Computed values

r2SCAN+rVV10 run on Pm-3m CoAl(110) on Pm-3m FeCo(110) finished: W_sep = 5.83 J m⁻², d_min (film–substrate) = 2.42 angstrom, Φ(CoAl) − Φ(FeCo) = -0.01 eV
r2SCAN+rVV10 run on Pt2Te3(0001)/Ni3Sn4(20-1) junction finished: W_sep = 0.93 J m⁻², d_min (film–substrate) = 2.54 angstrom, Φ(Pt2Te3) − Φ(Ni3Sn4) = 0.20 eV
r2SCAN+rVV10 run on CuPd(110)/CaCO3(10−14) (remark: this method failed a lab check: a work of adhesion's change between two substrates) finished: W_sep = 0.72 J m⁻², work of adhesion (capped at twice the metal surface energy) = 0.72 J m⁻², contact angle θ = 129 °
r2SCAN+rVV10 run on Fm-3m PbS(100) on P63/mmc BN(0001) finished: W_sep = 0.36 J m⁻², d_min (film–substrate) = 3.47 angstrom, interfacial dipole = 0.27 eV
r2SCAN+rVV10 run on F-43m AlAs(110) on Cm ScAl3N4(010) [wurtzite (11-20)] finished: W_sep = 1.34 J m⁻², d_min (film–substrate) = 1.86 angstrom, interfacial dipole = 1.40 eV
r2SCAN+rVV10 run on I-42m Cu2ZnSiTe4(001) on Pnma LaAsTe(101) finished: W_sep = 0.50 J m⁻², d_min (film–substrate) = 2.57 angstrom, interfacial dipole = 0.51 eV
r2SCAN+rVV10 run on V2AlC(0001)/DyCl3(021) junction (remark: this method failed a lab check: work of separation) finished: W_sep = 1.08 J m⁻²
r2SCAN+rVV10 run on ZrSe3(001)/YAlO3(001) junction finished: W_sep = 0.48 J m⁻², d_min (film–substrate) = 3.23 angstrom, interfacial dipole = -0.56 eV
r2SCAN+rVV10 run on NiB(010)/B2O3(01-11) junction (remark: this method failed a lab check: work of separation) finished: W_sep = 0.36 J m⁻²
r2SCAN+rVV10 run on Ta2Se3(10-1)/VP(10-10) junction finished: W_sep = 0.59 J m⁻², d_min (film–substrate) = 2.38 angstrom, Φ(Ta2Se3) − Φ(VP) = -0.29 eV
r2SCAN+rVV10 run on C2/m NbAs2(10-1) on I4/m Nb21S8(100) finished: W_sep = 2.53 J m⁻², d_min (film–substrate) = 2.61 angstrom, Φ(NbAs2) − Φ(Nb21S8) = 1.12 eV
r2SCAN+rVV10 run on Ni3S2(10-11)/Cu(100) junction finished: W_sep = 2.08 J m⁻², d_min (film–substrate) = 2.28 angstrom, Φ(Ni3S2) − Φ(Cu) = 0.10 eV